DFT results

* RuPtO4 (ruthenium platinum oxide) (No. 14), (010)-oriented surface, 9.0 Å thin film: TM E_vac − EF 6.18 eV